First-principles data

Compound & Symmetry & Theory & Result \\
\hline
tetragonal GaCu$_{2}$Rh & P4/mmm & r2SCAN-L & average volume per atom 12.9 A^3/atom \\
monoclinic WLaBO$_{6}$ & P2$_{1}$ & DFT (r2SCAN) & mass density 6.18 g/cc; energy relative to competing phases 3 meV atom⁻¹; energy of cohesion 6.81 eV atom⁻¹ \\